Calculated properties

We ran r²SCAN on Ga₂CuAsSe₂ in Cmc2₁ and found that its bulk modulus B is 64 GPa.
When CoPd₃ intermetallic in P4/nmm (in the CoNi₃ lattice) is calculated with r²SCAN (remark: doubtful), the bulk modulus B is 676 GPa.
When SrSbS₄ in P1̄ is calculated with MACE-MPA-0 (machine-learned potential) (remark: doubtful: it relaxed to a cell whose proportions differ from the given one's by over 8%), the bulk modulus B is 25 GPa.
We ran r²SCAN on Cr₂Pd₉Ag intermetallic in P4/mmm and found that its bulk modulus B is 165 GPa.
We ran r²SCAN on Hf₂InC (hafnium indium carbide) in R3m and found that its bulk modulus B is 137 GPa.
When V6RhSn in Pm-3 is calculated with r²SCAN, the bulk modulus B is 163 GPa.
We ran r²SCAN on CaCuAs (calcium copper arsenide) in P6₃/mmc and found that its bulk modulus B is 71 GPa.
We ran r²SCAN on Mg₅Rh₆Sb (magnesium rhodium antimonide) in Immm and found that its bulk modulus B is 140 GPa.